Simulation summary

We ran HSE06 hybrid DFT on BaNa2GeSSe3 (Cmc21) and found that its cell volume V (32 atoms) is 868.4 Å³.
When KRbS (Pnma) is calculated with r2SCAN+D3(BJ)-ATM, the cell volume V (12 atoms) is 380.9 Å³.
We ran r2SCAN meta-GGA on Y8O3N3 (C222) and found that its cell volume V is 465.1 Å³, its number of atoms in the cell is 28 and its volume per atom is 16.61 Å³.
When NbVO5 (P2/m) is calculated with GGA-PBEsol, the cell volume V is 216.9 Å³ and the number of formula units Z is 2.
We ran GGA-PBEsol on Mn2Nb (P63/mmc) (remark: doubtful) and found that its cell volume V is 152.7 Å³ and its number of formula units Z is 4.
When WSeS (P-6m2) is calculated with r2SCAN+rVV10, the cell volume V is 116.2 Å³, the number of formula units Z is 2 and the volume per atom is 19.36 Å³.
When Al5Co4Ti (P4/mmm) is calculated with OFR2, the cell volume V is 120.9 Å³ and the number of atoms in the cell is 10.
We ran r2SCAN meta-GGA on Zr3CN (R32) and found that its cell volume V (hexagonal axes) is 448.7 Å³ and its number of atoms in the cell is 30.